Calculated properties

Within hybrid DFT (HSE06), the H interstitial in rhombohedral Al4B6O15 (R3, #146) is found to have a charge-state transition level (-/+) referenced to the VBM of 3.96 eV and a charge-state transition level (-/+) under the CBM of 3.81 eV.
A substitutional Mg impurity at the Zr site paired with a substitutional Al impurity at the Zr site in m-ZrO2 was studied in DFT (r2SCAN) (remark: the host may rearrange around Al_Zr–Mg_Zr(-1)), where its charge-state transition level (3-/-) referenced to the VBM equals 1.16 eV.
Antisite vanadium on the Cu sublattice in rhombohedral Cu3VTe3S (R3m, #160) was studied in r2SCAN with HSE06 band edges, where its charge-state transition level (0/+) referenced to the VBM equals 0.26 eV, its charge-state transition level (0/+) under the CBM equals 0.79 eV, its charge-state transition level (-/0) referenced to the VBM equals 0.79 eV and its charge-state transition level (-/0) under the CBM equals 0.26 eV.
O vacancy in MgS2O7 (P-1) (site 2i at 0.22 0.52 0.86) was studied in hybrid DFT (HSE06) (remark: From another starting structure this defect rearranged the whole cell, so a lower form exists, its energies are upper limits, and its levels may be wrong), where its charge-state transition level (2-/-) referenced to the VBM equals 5.79 eV and its charge-state transition level (2-/-) under the CBM equals 2.07 eV.
Antisite Sn on the S sublattice in orthorhombic La2SnS5 (Pbam, #55) (on the 4g position, fractional coordinates 0.19, 0.07, 0) was studied in hybrid DFT (HSE06), where its charge-state transition level (3+/4+) referenced to the VBM equals 0.19 eV, its charge-state transition level (3+/4+) under the CBM equals 0.40 eV, its charge-state transition level (2+/3+) referenced to the VBM equals 0.35 eV and its charge-state transition level (2+/3+) under the CBM equals 0.25 eV.
A substitutional Si impurity at the Hf site paired with a substitutional Ba impurity at the Hf site in m-HfO2 was studied in hybrid DFT (HSE06) (remark: the host may rearrange around Ba_Hf–Si_Hf(+1); a lower state of Ba_Hf–Si_Hf(+1) may be missing; the host may rearrange around Ba_Hf–Si_Hf(0)), where its charge-state transition level (0/+) referenced to the VBM equals 0.70 eV and its charge-state transition level (0/+) under the CBM equals 4.98 eV.
Within r2SCAN with HSE06 band edges, an O vacancy in triclinic BiCuW2O8 (P-1, #2) (2i position, fractional coordinates 0.5, 0.73, 0.92) is found to have a charge-state transition level (+/2+) referenced to the VBM of 1.10 eV, a charge-state transition level (+/2+) under the CBM of 1.25 eV, a charge-state transition level (0/+) referenced to the VBM of 1.17 eV, a charge-state transition level (0/+) under the CBM of 1.18 eV, a charge-state transition level (-/0) referenced to the VBM of 1.46 eV and a charge-state transition level (-/0) under the CBM of 0.90 eV.
A substitutional Si impurity at the Ga site in monoclinic ordered In0.125Ga0.875N (Cm, #8) (site multiplicity 4, Wyckoff letter b, coordinates 0.25, 0.25, 0.5) was studied in hybrid DFT (HSE06) (remark: further charges may be stable), where its charge-state transition level (0/+) referenced to the VBM equals 2.67 eV and its charge-state transition level (0/+) under the CBM equals 0.02 eV.
Interstitial H in MgSc2S4 (Fd-3m) was studied in hybrid DFT (HSE06), where its charge-state transition level (-/+) referenced to the VBM equals 2.22 eV and its charge-state transition level (-/+) under the CBM equals 0.42 eV.
Within DD-RSH-CAM, a substitutional N impurity at the Se site in orthorhombic Rb2CuTaSe4 (Fddd, #70) (remark: further charges may be stable) is found to have a charge-state transition level (-/0) referenced to the VBM of 2.06 eV and a charge-state transition level (-/0) under the CBM of 1.78 eV.
Antisite N on the Ge sublattice in trigonal Ge3N4 (P31c, #159) (Wyckoff 6c, x = 0.08, y = 0.51, z = 0) was studied in DD-RSH-CAM (remark: further charges may be stable), where its charge-state transition level (0/+) referenced to the VBM equals 1.01 eV, its charge-state transition level (0/+) under the CBM equals 3.51 eV, its charge-state transition level (-/0) referenced to the VBM equals 3.27 eV and its charge-state transition level (-/0) under the CBM equals 1.26 eV.
Within DD-RSH-CAM, a substitutional Na impurity at the In site in bixbyite In2O3 (Ia-3, #206) (Wyckoff position 24d at (0.28, 0, 0.25)) (remark: further charges may be stable) is found to have a charge-state transition level (2-/-) referenced to the VBM of 2.49 eV and a charge-state transition level (2-/-) under the CBM of 1.20 eV.
A Bi interstitial in orthorhombic Bi2Se3 was studied in DD-RSH-CAM, where its charge-state transition level (+/3+) referenced to the VBM equals 1.00 eV and its charge-state transition level (+/3+) under the CBM equals 0.46 eV.
The H interstitial in Aurivillius-phase CaBi2Ta2O9 (Cmc2_1, #36) was studied in hybrid DFT (HSE06), where its charge-state transition level (-/+) referenced to the VBM equals 3.71 eV and its charge-state transition level (-/+) under the CBM equals 0.54 eV.
Within hybrid DFT (HSE06), a Ga vacancy in monoclinic Ga4SnS7 (Pc, #7) (2a position with (x, y, z) = (0.5, 0.07, 0.0)) (remark: further charges may be stable) is found to have a charge-state transition level (+/3+) referenced to the VBM of 0.43 eV, a charge-state transition level (+/3+) under the CBM of 2.81 eV, a charge-state transition level (-/+) referenced to the VBM of 0.82 eV, a charge-state transition level (-/+) under the CBM of 2.42 eV, a charge-state transition level (3-/-) referenced to the VBM of 1.75 eV and a charge-state transition level (3-/-) under the CBM of 1.50 eV.
Within DD-RSH-CAM, a substitutional Ce impurity at the Ga site in rhombohedral ZnInGaO4 (R3m, #160) (remark: further charges may be stable) is found to have a charge-state transition level (0/+) referenced to the VBM of 3.70 eV and a charge-state transition level (0/+) under the CBM of 0.77 eV.
A substitutional F impurity at the O site in monoclinic Sc2(SeO3)2(SeO4) (P2_1/c, #14) (4e site (0.23, 0.53, 0.48)) was studied in hybrid DFT (HSE06), where its charge-state transition level (0/+) referenced to the VBM equals 2.81 eV, its charge-state transition level (0/+) under the CBM equals 2.85 eV, its charge-state transition level (-/0) referenced to the VBM equals 3.43 eV and its charge-state transition level (-/0) under the CBM equals 2.23 eV.
A Cu interstitial in ilmenite-type CuVO3 (R-3, #148) was studied in hybrid DFT (HSE06), where its charge-state transition level (0/+) referenced to the VBM equals 0.57 eV and its charge-state transition level (0/+) under the CBM equals 0.88 eV.
Within r2SCAN with HSE06 band edges, a Te interstitial in cubic ordered ZnTe0.125Se0.875 (F-43m, #216) is found to have a charge-state transition level (+/2+) referenced to the VBM of 0.22 eV and a charge-state transition level (+/2+) under the CBM of 1.91 eV.
Within hybrid DFT (HSE06), a Cu vacancy in monoclinic Cu2HgSiTe2Se2 (C2, #5) is found to have a charge-state transition level (-/0) referenced to the VBM of 0.02 eV and a charge-state transition level (-/0) under the CBM of 0.82 eV.
An O vacancy in amorphous Al40O60 (at.%) (average over sites) was studied in DFT (r2SCAN) (remark: the same calculation in HSE06 failed its lab check; a learned potential made the glass), where its charge-state transition level (+/2+) referenced to the VBM equals 3.52 eV, its charge-state transition level (0/+) referenced to the VBM equals 2.60 eV, its charge-state transition level (-/0) referenced to the VBM equals 4.78 eV, its charge-state transition level (2-/-) referenced to the VBM equals 4.28 eV, its charge-state transition level (0/2+) referenced to the VBM equals 3.06 eV and its charge-state transition level (2-/0) referenced to the VBM equals 4.53 eV.
A H interstitial in tetragonal Rb3PdH5 (P4/mbm, #127) was studied in hybrid DFT (HSE06) (remark: further charges may be stable), where its charge-state transition level (-/+) referenced to the VBM equals 2.46 eV and its charge-state transition level (-/+) under the CBM equals 1.34 eV.
A Ca vacancy in monoclinic Ca2Ti3O8 (C2/m, #12) was studied in hybrid DFT (HSE06) (remark: further charges may be stable), where its charge-state transition level (3+/4+) referenced to the VBM equals 0.74 eV, its charge-state transition level (3+/4+) under the CBM equals 3.67 eV, its charge-state transition level (2+/3+) referenced to the VBM equals 1.50 eV, its charge-state transition level (2+/3+) under the CBM equals 2.91 eV, its charge-state transition level (2-/2+) referenced to the VBM equals 1.54 eV and its charge-state transition level (2-/2+) under the CBM equals 2.88 eV.
A substitutional P impurity at the S site in vysotskite (PdS) was studied in r2SCAN with HSE06 band edges, where its charge-state transition level (0/+) referenced to the VBM equals 0.67 eV, its charge-state transition level (0/+) under the CBM equals 0.18 eV, its charge-state transition level (-/0) referenced to the VBM equals 0.79 eV and its charge-state transition level (-/0) under the CBM equals 0.06 eV.
A substitutional F impurity at the O site in monoclinic C16H6O8Pb2 (C2/m, #12) (8j site at (0.2, 0.19, 0.79)) was studied in r2SCAN+rVV10 with HSE06 band edges, where its charge-state transition level (0/+) referenced to the VBM equals 2.29 eV, its charge-state transition level (0/+) under the CBM equals 0.96 eV, its charge-state transition level (-/0) referenced to the VBM equals 2.37 eV and its charge-state transition level (-/0) under the CBM equals 0.88 eV.
A Cu vacancy in monoclinic Cu2ZnIn2S5 (Cm, #8) (2a position with (x, y, z) = (0.2, 0, 0.2)) was studied in r2SCAN with HSE06 band edges, where its charge-state transition level (-/0) referenced to the VBM equals 0.09 eV and its charge-state transition level (-/0) under the CBM equals 1.07 eV.
Within r2SCAN with HSE06 band edges, a substitutional Mn impurity at the Al site in tetragonal BeAl2SiN4 (I-42m, #121) is found to have a charge-state transition level (-/0) referenced to the VBM of 2.98 eV and a charge-state transition level (-/0) under the CBM of 1.71 eV.